Computed values

Ca5Sb2Te2 [Cmce] was studied in HSE06, where its magnetic moment per formula unit equals 0.00 μB.
Within WC, monoclinic CaNiSi2O6 [C2/c] (remark: other calculations of this phase find no net moment) is found to have a magnetic moment per formula unit of 2.0 μB.
hexagonal FeTe [P63/mmc] was studied in r2SCAN (remark: other calculations of this phase find no net moment), where its magnetic moment per formula unit equals 2.10 μB.
rhombohedral MnVF6 [R-3] was studied in PBEsol+SOC (remark: other calculations of this phase find no net moment), where its magnetic moment per formula unit equals 6.00 μB.
Within r2SCAN, tetragonal Mo2Si [I4/mcm] is found to have a magnetic moment per formula unit of 0.00 μB.
monoclinic Bi3Ni6S5 [Cm] was studied in r²SCAN+rVV10, where its magnetic moment per formula unit equals 0.00 μB.
Within r²SCAN+rVV10, hexagonal GaNbWS5 [P6_3mc] (remark: the magnetic order is undecided) is found to have a magnetic moment per formula unit of 0.4 μB.
orthorhombic TiTaB2 [Pmmm] was studied in r2SCAN, where its magnetic moment per formula unit equals 0.00 μB.
Within r2SCAN, orthorhombic Sc2MgZr5 [Amm2] is found to have a magnetic moment per formula unit of 1.01 μB.
Within r2SCAN, CsPd2F6 [Imma] is found to have a magnetic moment per formula unit of 0.00 μB.
Li3Ti3VPt4In4 [R3m] was studied in r²SCAN+rVV10, where its magnetic moment per formula unit equals 0.00 μB.
orthorhombic Cs2Pd2CoS4 [Fmmm] was studied in r²SCAN+rVV10 (remark: other calculations of this phase find no net moment), where its magnetic moment per formula unit equals 1.00 μB.
glaserite-type K3ScV2O8 was studied in r2SCAN, where its magnetic moment per formula unit equals 0.00 μB.
tetragonal YMnCuP2 [I-4m2] was studied in PBEsol (remark: not the ground state), where its magnetic moment per formula unit equals 1.72 μB.
Within r2SCAN, triclinic CaEuP2O7 [P-1] is found to have a magnetic moment per formula unit of 7.00 μB.
Within PBEsol, V2FeS4 [C2/m] (remark: other calculations of this phase find no net moment) is found to have a magnetic moment per formula unit of 0.66 μB.